First-principles data

Compound  Symmetry  System  Functional  Remark  Result
tetragonal PdAu₄Ag₄  I4/mmm  (100) surface, t_film = 8.6 Å  MACE-MPA-0 (machine-learned potential)  -  specific surface energy 0.94 J m⁻²
Ca2PdSn  Amm2  -  DFT-r2SCAN  -  palladium 4d occupation number per atom 9.6; DOS-weighted average of E − E_F over occupied Pd 4d states -2.99 eV; tin 5s occupation number per atom 1.7; DOS-weighted average of E − E_F over occupied Sn 5s states -7.36 eV; tin 5p occupation number per atom 3.8; DOS-weighted average of E − E_F over occupied Sn 5p states -2.04 eV
orthorhombic Te₂SO₇  Pmn2₁  Li interstitial defect, in the growth regime where the defect forms most readily  r2SCAN+rVV10 with HSE06 band edges  further charges may be stable; The perfect crystal gains by a distortion that a defect or a carrier set off in another calculation, so it is probably unstable at 0 K, and these numbers are for the undistorted form  E_f(q = +1, E_F = E_VBM) -1.51 eV
orthorhombic Ni₇Ge₄  Imm2  -  DFT-r2SCAN  -  absorption cross section per unit volume of a small sphere in water from 400 to 700 nm 21 μm²/μm³; absorption cross section per unit volume of a small sphere in water from 700 to 1350 nm 5.4 μm²/μm³
orthorhombic Al₂MoO₄(SeO₃)₂  Pnma  -  DFT-r2SCAN  -  mean Bader charge on aluminum atoms 2.60 e; mean Bader charge on molybdenum atoms 2.74 e; mean Bader charge on selenium atoms 2.19 e; mean Bader charge on oxygen atoms -1.23 e
MgAl₂O₄(100) (Fd3̄m) deposited on CaMg₂Sb₂(0001) (P3̄m1)  -  -  r2SCAN+rVV10  -  smallest cross-interface atomic separation 1.92 Å
orthorhombic TiFe₃  Cmcm  -  r2SCAN+SOC  -  spin magnetization 1.28 T
orthorhombic Sc₂Te₃  Fddd  -  r2SCAN+SOC  The undoped crystal's own electrons and holes change the coefficient by 10 μV/K or more up to 10¹⁹ per cm³ at 300 K, up to 10²⁰ at 600 K and up to 10²⁰ at 900 K, and the second set's often at heavier doping and lower temperature too. Those values, of which some even have their sign reversed, hang on the overlap, and on giving electrons and holes the same relaxation time. r2SCAN can close a real gap. HSE06 gives these bands a gap of 0.26 eV  intrinsic thermopower at 300 K -17 μV/K; intrinsic thermopower at 600 K -16 μV/K; intrinsic thermopower at 900 K -13 μV/K
trigonal Ba₃Ta₂MoO₉  P3̄m1  -  r2SCAN+U  -  square root of the c-axis mean-square displacement (MSD) of O at 298 K 0.079 Å; O RMS displacement ⊥ c at 298 K 0.079 Å
orthorhombic C₁₁H₁₀Cl₂N₄OZn  Fdd2  -  r2SCAN+rVV10  -  incompressibility 16 GPa
YNi2Si  P63/mmc  -  DFT-r2SCAN  -  mean Bader charge on yttrium atoms 1.73 e; mean Bader charge on nickel atoms -0.79 e; mean Bader charge on silicon atoms -0.16 e
tetragonal WCo₂Pt  I4̄m2  -  DFT-r2SCAN  -  W 5d projected DOS at the Fermi level (states/eV per W atom) 0.76; Co 3d projected DOS at the Fermi level (states/eV per Co atom) 0.47; Pt 5d projected DOS at the Fermi level (states/eV per Pt atom) 0.21
rhombohedral La₂Ir₃Sn  R3̄m  -  DFT-r2SCAN  -  elastic shear modulus 40.0 GPa; Young's modulus of elasticity 110 GPa; Poisson coefficient 0.38; density 13.2 g/cm^3; bulk modulus 146 GPa; universal elastic anisotropy (A_U) 2.7
hexagonal ScCoAl  P6̄2m  -  DFT-r2SCAN  -  unscreened Drude plasma frequency ħω_p 2.41 eV; smallest eigenvalue of the unscreened plasma frequency tensor 2.00 eV; ħω of the lowest plasmon 15.16 eV; solar absorptance of an opaque sample 40 %; T_lum (film thickness 10 nm) 18 %; bandwidth of hyperbolic dispersion 0.00 eV
LaY3S6  P21/m  La and Y on each other's sites, charge: 0  DFT-r2SCAN  -  formation energy of a pair of neighbouring anti-site defects 0.52 eV
tetragonal CrRh₄  I4/mmm  -  DFT-r2SCAN  -  Im ε_inter at ħω = 3 eV 21; Im ε_inter at ħω = 5 eV 4.6
tetragonal Nb₂Co₂GaSb  I4̄2d  (110) surface, t_film = 4.1 Å  r2SCAN+rVV10  -  work function φ 4.26 eV
HfCo2Si2  I4/mmm  -  DFT-r2SCAN  -  mean force-constant self-term for Hf 127 N/m; mean force-constant self-term for Co 258 N/m; mean force-constant self-term for Si 261 N/m
Y4RuGe8  Pmm2  -  DFT-r2SCAN  -  worst-axis ρ_0λ 72.4 ×10⁻¹⁶ Ω m²
monoclinic Cu₂Ag₇  C2/m  -  DFT-r2SCAN  -  L* 94; color coordinate a* 0.00; b* 14; chroma (C*_ab) 14
orthorhombic Pb₂BiSbO₈  Cmmm  -  r2SCAN shifted to the HSE06 gap  -  RI at 589 nm (along a) 2.38; refractive index along the b axis at 589 nm 1.10; refractive index along the c axis at 589 nm 3.06
monoclinic SrGa₂O₄  P2₁  Ga vacancy defect, 2a position with (x, y, z) = (0.29, 0.33, 0.81)  DFT-HSE06  -  (3+/2+) charge transition level above the VBM 0.81 eV; (3+/2+) charge transition level below the CBM 4.00 eV; (2+/1+) charge transition level above the VBM 1.35 eV; (2+/1+) charge transition level below the CBM 3.46 eV; (1+/1−) charge transition level above the VBM 1.85 eV; (1+/1−) charge transition level below the CBM 2.96 eV
orthorhombic Ca₃Cu₂O₅  Immm  (011) surface, terminated by a half layer of O, with Cu, O and Ca beneath, from the bulk band edges  DFT-r2SCAN  -  conduction band minimum below the vacuum level 4.05 eV
hexagonal Ni₆CuIn₅  P6̄m2  substitutional Pd impurity at the Ni site, sublattice concentration 1/18  DFT-PBEsol  -  average DOS within approximately ±0.4 eV of the Fermi level 0.566 states/eV per atom